{"formula": "GeMoO5", "sg": "P4/n, No. 85", "xc": "r2SCAN", "volume of the unit cell (14 atoms) [Å³]": 174.3, "volume per atom [Å³]": 12.45}